First-principles data

RbGaPo2 (C2/c); DFT-HSE06; calculated band gap 1.84 eV